DFT results

formula & symmetry & method & remark & result \\
\hline
B19 TiAu & #51 & PET-OMat-S (machine-learned potential) & without LO-TO splitting & highest zone-center phonon 196 cm⁻¹ \\
NbRuSi & #107 & DFT-PBEsol & without LO-TO splitting & highest zone-center phonon 379 cm⁻¹ \\
x-Ca2SiO4 & P21/c & DFT (r2SCAN) & - & electron Frohlich coupling 2.95; electron polaron binding 170 meV; electron polaron mass 0.95 m_e; mean longitudinal polar phonon 55 meV \\
Li$_2$Ni$_3$F$_8$ & #12 & r2SCAN+U & - & formation energy -2.5 eV per atom \\